* monoclinic C18 La5 Sr4 (C2/m): r²SCAN width of the clear window above the lowest plasmon 0.68 eV, width of the hyperbolic range of photon energy 0.18 eV, chroma C* 45, lightness L* 48, redness a* 36, yellowness b* 26
* Sc3TiN4 (Cmmm): r²SCAN width of the clear window above the lowest plasmon 0.61 eV, width of the hyperbolic range of photon energy 0.00 eV, chroma C* 15, lightness L* 53, redness a* -11, yellowness b* -11